Task: estimate the r²SCAN result for C5 Nb2 Ta4 [C2/m].
Answer: plasma frequency 3.82 eV, rms Fermi velocity 4.63 ×10⁵ m/s, resistivity times mean free path 17.1 ×10⁻¹⁶ Ω m², lowest plasma frequency 3.31 eV, highest plasma frequency 4.12 eV and resistivity times mean free path along best axis 14.6 ×10⁻¹⁶ Ω m²

Task: estimate the r²SCAN result for Rh5 Ti1 Zr6 [Immm].
Answer: plasma frequency 3.29 eV, rms Fermi velocity 3.05 ×10⁵ m/s, resistivity times mean free path 15.1 ×10⁻¹⁶ Ω m², lowest plasma frequency 2.92 eV, highest plasma frequency 3.73 eV and resistivity times mean free path along best axis 12.6 ×10⁻¹⁶ Ω m²

Q: What does r²SCAN give for B4 Ca2 Co1 Rh4 [Fmmm]?
A: The plasma frequency is 3.30 eV, the rms Fermi velocity is 3.97 ×10⁵ m/s, the resistivity times mean free path is 19.7 ×10⁻¹⁶ Ω m², the lowest plasma frequency is 2.29 eV, the highest plasma frequency is 4.14 eV and the resistivity times mean free path along best axis is 13.3 ×10⁻¹⁶ Ω m².

Q: What does r²SCAN give for Ag4 Al9 Sr1 [I4/mcm]?
A: The plasma frequency is 4.39 eV, the rms Fermi velocity is 6.25 ×10⁵ m/s, the resistivity times mean free path is 17.4 ×10⁻¹⁶ Ω m², the lowest plasma frequency is 3.94 eV, the highest plasma frequency is 5.17 eV and the resistivity times mean free path along best axis is 14.0 ×10⁻¹⁶ Ω m².

Q: What does r²SCAN give for Ni2 Te3 [R-3c]?
A: The plasma frequency is 4.06 eV, the rms Fermi velocity is 4.87 ×10⁵ m/s, the resistivity times mean free path is 15.7 ×10⁻¹⁶ Ω m², the lowest plasma frequency is 3.88 eV, the highest plasma frequency is 4.39 eV and the resistivity times mean free path along best axis is 14.5 ×10⁻¹⁶ Ω m².

Task: estimate the r²SCAN result for Au4 Ge2 Sc3 Si2 [Immm].
Answer: plasma frequency 2.76 eV, rms Fermi velocity 4.94 ×10⁵ m/s, resistivity times mean free path 35.9 ×10⁻¹⁶ Ω m², lowest plasma frequency 1.96 eV, highest plasma frequency 3.62 eV and resistivity times mean free path along best axis 23.5 ×10⁻¹⁶ Ω m²

Task: estimate the r²SCAN result for C1 Rh1 Ta2 [R-3m].
Answer: plasma frequency 4.46 eV, rms Fermi velocity 4.91 ×10⁵ m/s, resistivity times mean free path 13.3 ×10⁻¹⁶ Ω m², lowest plasma frequency 2.61 eV, highest plasma frequency 5.14 eV and resistivity times mean free path along best axis 10.2 ×10⁻¹⁶ Ω m²

Task: estimate the r²SCAN result for Ni5 V4 [I4/mmm].
Answer: plasma frequency 2.50 eV, rms Fermi velocity 1.67 ×10⁵ m/s, resistivity times mean free path 14.4 ×10⁻¹⁶ Ω m², lowest plasma frequency 2.34 eV, highest plasma frequency 2.79 eV and resistivity times mean free path along best axis 12.0 ×10⁻¹⁶ Ω m²

Task: estimate the r²SCAN result for Ir8 Y3 Zn1 [R3m].
Answer: plasma frequency 2.69 eV, rms Fermi velocity 2.33 ×10⁵ m/s, resistivity times mean free path 17.7 ×10⁻¹⁶ Ω m², lowest plasma frequency 2.61 eV, highest plasma frequency 2.73 eV and resistivity times mean free path along best axis 17.0 ×10⁻¹⁶ Ω m²

Task: estimate the r²SCAN result for Ge1 Pd1 Ti1 [Pnma].
Answer: plasma frequency 0.82 eV, rms Fermi velocity 2.10 ×10⁵ m/s, resistivity times mean free path 160 ×10⁻¹⁶ Ω m², lowest plasma frequency 0.72 eV, highest plasma frequency 0.92 eV and resistivity times mean free path along best axis 129 ×10⁻¹⁶ Ω m²

Q: What does r²SCAN give for Rh2 Zr1 [P6<sub>3</sub>/mmc]?
A: The plasma frequency is 3.60 eV, the rms Fermi velocity is 3.95 ×10⁵ m/s, the resistivity times mean free path is 16.2 ×10⁻¹⁶ Ω m², the lowest plasma frequency is 3.17 eV, the highest plasma frequency is 4.35 eV and the resistivity times mean free path along best axis is 9.99 ×10⁻¹⁶ Ω m².

Q: What does r²SCAN give for Mn6AlP4 [P-6m2]?
A: The plasma frequency is 1.60 eV, the rms Fermi velocity is 1.60 ×10⁵ m/s, the resistivity times mean free path is 34.5 ×10⁻¹⁶ Ω m², the lowest plasma frequency is 1.47 eV, the highest plasma frequency is 1.82 eV and the resistivity times mean free path along best axis is 27.6 ×10⁻¹⁶ Ω m².